First-principles data

monoclinic AgAu2I4 (C2); SevenNet-l3i5 (machine-learned potential); cell volume V: 582.1 Å³; number of formula units Z: 2